Calculated properties

When n-type carriers in VNbCaO6 [P-31c, trigonal] is calculated with r2SCAN with spin–orbit coupling (remark: The electrons are so heavy that they may hop rather than move in bands, which the calculation assumes), the Seebeck coefficient at 300 K (doping 1e+18 per cm³) is -786 μV/K, the Seebeck coefficient at 300 K (doping 1e+19 per cm³) is -588 μV/K, the Seebeck coefficient at 300 K (doping 1e+20 per cm³) is -391 μV/K and the Seebeck coefficient at 300 K (doping 1e+21 per cm³) is -202 μV/K.
We ran DFT (r2SCAN) on ZnPtVTi [F-43m, cubic] and found that its volume is 14.7 Å³ per atom.
We ran r2SCAN+rVV10 on Ta4AgTe8 [R-3m, rhombohedral] and found that its field gradient Vzz (Ag) is -0.44 ×10²¹ V/m² and its field gradient's asymmetry (Ag) is 0.00.
We ran DFT (r2SCAN) on Rb3CuPd2F9 [C2/m] and found that its volume is 15.2 Å³ per atom.
We ran r2SCAN+rVV10 on CrYbSb [P4/nmm, tetragonal] and found that its largest atomic moment is 3.75 μB, its magnetisation is 0.00 T, its size of the spin polarisation at Fermi level is 0.00 % and its lead of parallel spins over the best other order is -466 meV per magnetic atom.
We ran DFT (r2SCAN) on Rh5MgSc6 [Immm, orthorhombic] and found that its bulk modulus is 126 GPa.
When BiBa4Te2 [I41/amd, tetragonal] is calculated with r2SCAN+rVV10, the net spin moment (with spin-orbit coupling) is 0.93 μB per formula unit.
When an ultrathin sheet of RuSe2 [C2/m, monoclinic] (2L) is calculated with r2SCAN+D3(BJ), the cleavage energy is 0.47 J/m².
When ZrNi2In5 [I4/mmm] is calculated with DFT (r2SCAN), the volume is 18.7 Å³ per atom.
We ran DFT (r2SCAN) on RhInSr2O5 [Cmc21, orthorhombic] and found that its distance to the next valence band is 0.00 eV.
We ran DFT (r2SCAN) on HfO2 [Pmn21, orthorhombic] (at T = 300 K) and found that its median free path (heat carriers) is 52 nm, its median speed (heat carriers) is 3.3 km/s and its median lifetime (heat carriers) is 14 ps.
When KC6O3NH2Cl2 [P-1, triclinic] is calculated with r2SCAN with spin–orbit coupling, the undoped conductivity over relaxation time (best conducting, 900 K) is 0.0017 ×10¹⁸ per Ω m s and the undoped conductivity over relaxation time (second, 900 K) is 0.00068 ×10¹⁸ per Ω m s.